Calculated properties

AsGa2In2N3 (Pmm2) by HSE06 => unit-cell volume 126.6 Å³, number of formula units Z 1, volume per atom 15.83 Å³